At the r²SCAN+rVV10 level, rhombohedral AuCs8Br3 (R-3m, #166) shows an electrons outside the atoms per formula unit of 0.69.
According to r²SCAN, the 119Sn Mössbauer spectrum of Ba8Sn2Bi (C2/m) has an isomer shift against CaSnO3 or SnO2 (Sn) of 1.93 mm/s.
At the HSE06+D3 level, CdZnTeSe (R3m) shows a theoretical least direct gap of 1.72 eV, a theoretical band gap with spin-orbit coupling of 1.45 eV, a density of 5.78 g/cm³ and an energy above competing phases of 32 meV/atom.
According to r²SCAN+rVV10, cubic TlCs2PCl6 (Fm-3m, #225) has a field gradient Vzz (Cs) of 0.00 ×10²¹ V/m², a field gradient Vzz (Tl) of 0.00 ×10²¹ V/m², a field gradient Vzz (P) of 0.00 ×10²¹ V/m², a field gradient Vzz (Cl) of 15.8 ×10²¹ V/m², a field gradient's asymmetry (Cl) of 0.00 and a quadrupole coupling size (Cl) of 31.2 MHz.
At the r²SCAN level, orthorhombic ordered Mg0.25Cd0.5Zn0.25O (Imma, #74) (at 300 K) shows a median free path (heat carriers) of 43 nm, a median speed (heat carriers) of 3.0 km/s and a median lifetime (heat carriers) of 14 ps.
According to r²SCAN with HSE06 band edges, Gd3Si5 on CdS(0001) (remark: this method failed a lab check: a barrier's change between two contacts on one III–V crystal; this method failed a lab check: a barrier's change between two nitrides or other such compounds on Si or Ge; 4f levels left out) has an electron barrier of 0.691 eV and a hole barrier of 1.47 eV.
According to HSE06 with spin–orbit coupling, tetragonal ordered CuGa0.5Al0.5Te2 (I-4, #82) has a undoped conductivity over relaxation time (900 K) of 0.0011 ×10¹⁸ per Ω m s.
At the r²SCAN level, rhombohedral Ag2LaCd (R-3m, #166) shows a density of states within about 0.2 eV of the Fermi level of 0.768 states/eV per atom and a mean Fermi velocity of 4.655 10⁵ m/s.
According to r²SCAN, monoclinic SnTiO4 (Cm, #8) has a largest longitudinal e of 1.74 C/m², a largest longitudinal d of 5.2 pC/N, a largest shear d of 5.8 pC/N, a size of hydrostatic d of 4.3 pC/N, a largest longitudinal g of 29.1 mV m/N and a largest thickness coupling k2 of 5.3 %.
At the r²SCAN level, orthorhombic MoTiB2 (Amm2, #38) shows a wavelength (dip in reflectance) of 410 nm and a reflectance (dip in reflectance) of 43 %.
At the PBEsol level, a neutral Na-on-Ta antisite (site 1 of 2) in NaSr2Ta3O9 (P-3m1) (45-atom cell, from the pure elements) shows a formation energy of 0.6 eV.
According to r²SCAN, Pd7InSb2P2 (I4/mmm) has a colour CIELAB (L*) of 85, a colour CIELAB (a*) of 1, a colour CIELAB (b*) of 3 and a colour CIELAB (C*) of 3.
At the r²SCAN level, ScRhIn4Ga (P4/mmm) shows an interband ε2 (0.5 eV) of 39, an interband ε2 (0.75 eV) of 30, an interband ε2 (1 eV) of 28, an interband ε2 (1.25 eV) of 26, an interband ε2 (1.5 eV) of 34 and an interband ε2 (2 eV) of 24.
At the r²SCAN level, NiRh2In3 (P-3m1) shows a mean Bader basin volume (Ni) of 13.8 Å³, a mean Bader basin volume (Rh) of 18.2 Å³ and a mean Bader basin volume (In) of 15.5 Å³.
At the r²SCAN+U level, NiSnF6 (R-3) shows an electron density of states mass of 0.60 m_e, an effective density of conduction states at 300 K of 1.2e+19 per cm³, a distance to the next conduction band of its spin of 0.98 eV, a hole density of states mass of 35 m_e, an effective density of valence states at 300 K of 5.2e+21 per cm³ and a distance to the next valence band of its spin of 0.00 eV.
At the HSE06 level, a chlorine atom occupying a sulfur lattice site (Cl(S)) in sulvanite VCu3S4 (P-43m, #215) shows a transition level above valence band (+1/0) of 0.36 eV, a transition level below conduction band (+1/0) of 1.67 eV, a transition level above valence band (0/-1) of 1.50 eV and a transition level below conduction band (0/-1) of 0.54 eV.